Simulation summary

r2SCAN+rVV10 gives BaRh₂Sb in P6₃/mmc a density of 7.93 g/cm^3, a cohesive energy of the solid of 4.76 eV per atom and a total DOS at the Fermi energy of 0.509 per eV per atom. r2SCAN predicts that In₂Al₂AsP₃ in Pc has a density of 3.98 g/cm^3, a formation energy with respect to competing phases of 24 meV/atom and a cohesive energy of the solid of 3.67 eV per atom. r2SCAN+U+rVV10 predicts that Mn₂NCl in P3̄m1 has a density of 3.90 g/cm^3 and a total DOS at the Fermi energy of 0.036 per eV per atom. r2SCAN+rVV10 predicts that Cu₄Br₃Cl in P4̄3m has a density of 5.16 g/cm^3, a formation energy with respect to competing phases of 55 meV/atom and a cohesive energy of the solid of 3.15 eV per atom. r2SCAN+rVV10 gives Ca₃In₂P₄ in Pnnm a density of 3.69 g/cm^3, a formation energy with respect to competing phases of -10 meV/atom and a cohesive energy of the solid of 3.92 eV per atom. r2SCAN+U gives MnNb₃O₆ in Immm a density of 6.03 g/cm^3. r2SCAN predicts that KCa₂YO₄ in Fmm2 has a density of 3.83 g/cm^3 and a cohesive energy of the solid of 5.53 eV per atom. r2SCAN predicts that YTi₂C₂ in P3̄m1 has a density of 4.78 g/cm^3, a formation energy with respect to competing phases of 254 meV/atom, a cohesive energy of the solid of 6.30 eV per atom and a total DOS at the Fermi energy of 0.34 per eV per atom. r2SCAN+D4 gives AgNbSe2 in P63/mmc a density of 6.92 g/cm^3 and a total DOS at the Fermi energy of 0.159 per eV per atom. r2SCAN gives VCrAs2 in Pnnm a density of 6.36 g/cm^3, a formation energy with respect to competing phases of 14 meV/atom, a cohesive energy of the solid of 3.99 eV per atom and a total DOS at the Fermi energy of 0.11 per eV per atom. r2SCAN gives Ti₂CoCu in P4/mmm a density of 6.52 g/cm^3, a formation energy with respect to competing phases of 51 meV/atom, a cohesive energy of the solid of 4.72 eV per atom and a total DOS at the Fermi energy of 0.51 per eV per atom. r2SCAN gives Hg3Au2S4 in Pban a density of 8.21 g/cm^3 and a cohesive energy of the solid of 2.39 eV per atom. r2SCAN+rVV10 predicts that Cu₄TiS₄ in I4̄2m has a density of 4.68 g/cm^3, a formation energy with respect to competing phases of -35 meV/atom and a cohesive energy of the solid of 4.47 eV per atom. r2SCAN+rVV10 predicts that Ti₆RuCu₃ in P4/mmm has a density of 6.49 g/cm^3, a formation energy with respect to competing phases of 52 meV/atom, a cohesive energy of the solid of 5.07 eV per atom and a total DOS at the Fermi energy of 0.95 per eV per atom. r2SCAN+U predicts that NaMn2O4 in P-1 has a density of 3.99 g/cm^3. r2SCAN gives Ag2AlInTe4 in I-4 (1 + 1 superlattice) a density of 5.563 g/cm^3, a nearest-neighbor distance averaged over all atoms of 2.700 angstrom, a unit-cell parameter a of 6.447 angstrom, a lattice constant c of 12.47 angstrom, an average distance between Al and its 4 nearest neighbours of 2.637 angstrom and an average distance between In and its 4 nearest neighbours of 2.816 angstrom. PBEsol gives YScP in Pnma a density of 4.54 g/cm^3 and a total DOS at the Fermi energy of 1.09 per eV per atom. r2SCAN predicts that Ba₆TeO₆(O₂)₃ in R3̄ has a density of 5.44 g/cm^3, a formation energy with respect to competing phases of 149 meV/atom and a cohesive energy of the solid of 4.71 eV per atom. r2SCAN predicts that ThGeO4 in I41/amd has a density of 7.09 g/cm^3, a formation energy with respect to competing phases of -9 meV/atom and a cohesive energy of the solid of 6.55 eV per atom. In the lab, ThGeO4 (I41/amd) shows a density of 7.16 g/cm³ (zircon (β), X-ray density). r2SCAN gives Th₃Si₄ in Immm a density of 8.47 g/cm^3, a cohesive energy of the solid of 5.90 eV per atom and a total DOS at the Fermi energy of 0.59 per eV per atom. r2SCAN predicts that NaPt₆Zn₄In in Cmmm has a density of 14.42 g/cm^3, a formation energy with respect to competing phases of 59 meV/atom, a cohesive energy of the solid of 4.16 eV per atom and a total DOS at the Fermi energy of 0.22 per eV per atom. r2SCAN+rVV10 predicts that Rb2Te3 in Cmc21 has a density of 4.56 g/cm^3, a formation energy with respect to competing phases of -19 meV/atom and a cohesive energy of the solid of 2.70 eV per atom. r2SCAN predicts that KCu₂IBr₂ in P4̄m2 has a density of 4.60 g/cm^3 and a cohesive energy of the solid of 2.91 eV per atom. PBE predicts that Ba₂PdCd in Amm2 has a density of 5.60 g/cm^3, a formation energy with respect to competing phases of 22 meV/atom, a cohesive energy of the solid of 2.49 eV per atom and a total DOS at the Fermi energy of 0.78 per eV per atom. r2SCAN gives HfCuAl in Imma a density of 9.43 g/cm^3, a cohesive energy of the solid of 5.02 eV per atom and a total DOS at the Fermi energy of 0.55 per eV per atom. r2SCAN+rVV10 gives Ga2TeS2 in I41md a density of 4.34 g/cm^3, a formation energy with respect to competing phases of -18 meV/atom and a cohesive energy of the solid of 3.63 eV per atom. r2SCAN+U predicts that Na₂LiCoF₆ in C2/m has a density of 3.38 g/cm^3. r2SCAN+U gives CaCoTc₂O₆ in Pmc2₁ a density of 5.92 g/cm^3 and a formation energy with respect to competing phases of 44 meV/atom. r2SCAN predicts that tausonite (SrTiO₃) has a density of 5.11 g/cm^3 and a cohesive energy of the solid of 6.45 eV per atom. As measured, SrTiO3 (Pm-3m) has a density of 5.12 g/cm³ (perovskite, from unit-cell volume). r2SCAN gives YbCoIn₅ in P4/mmm a density of 8.73 g/cm^3, a formation energy with respect to competing phases of 2 meV/atom, a cohesive energy of the solid of 2.96 eV per atom and a total DOS at the Fermi energy of 0.43 per eV per atom. r2SCAN+rVV10 predicts that CaSb₂S₄ in R3̄m has a density of 4.04 g/cm^3 and a cohesive energy of the solid of 3.72 eV per atom. r2SCAN gives In₄SbP₃ in P4̄m2 a density of 5.01 g/cm^3, a formation energy with respect to competing phases of 33 meV/atom and a cohesive energy of the solid of 3.10 eV per atom.